{"compound": "Ba2Ag2Al", "space_group": "Immm", "method": "GGA-PBEsol", "unit cell volume [Å³]": 285.8, "number of atoms in the cell": 10}
{"compound": "Li3Ge3P7", "space_group": "P2_1/m", "method": "r²SCAN", "unit cell volume (26 atoms) [Å³]": 511.4}
{"compound": "Si6Ge5C", "space_group": "Cm", "method": "GGA-PBEsol", "unit cell volume (24 atoms) [Å³]": 458.0, "volume per atom [Å³]": 19.08}
{"compound": "MgBeGe2As4", "space_group": "I-4", "method": "PET-OMAD-S (machine-learned potential)", "unit cell volume (16 atoms) [Å³]": 353.1}